Simulation summary

compound	symmetry	functional	r2SCAN resistivity of a square wire of width 8 nm at 300 K, including any spin-orbit correction [μΩ cm]	τ_Drude (300 K, r2SCAN, SOC-corrected where applicable) [fs]	r2SCAN Ziman electron-phonon resistivity at 77 K, SOC-corrected where applicable [μΩ cm]	plasma energy ħω_p calculated with r2SCAN, including any SOC shift [eV]	temperature coefficient of the phonon-limited resistivity at 300 K (r2SCAN, with any spin-orbit correction) [% per K]	ratio of the largest to the smallest principal resistivity
Er₂Pd₃In	No. 164	DFT (r2SCAN)	43.8	7.7	7.30	4.44	0.340	1.29